[DD-RSH-CAM] B-type dysprosium(III) oxide, C-on-O substitution, Wyck. 2a, frac. coords. 0 0 0 (remark: 4f levels left out): ε(4+/3+) − Ev = 3.18 eV, Ec − ε(4+/3+) = 3.65 eV, ε(0/-) − Ev = 3.79 eV, Ec − ε(0/-) = 3.04 eV, ε(-/2-) − Ev = 4.40 eV, Ec − ε(-/2-) = 2.43 eV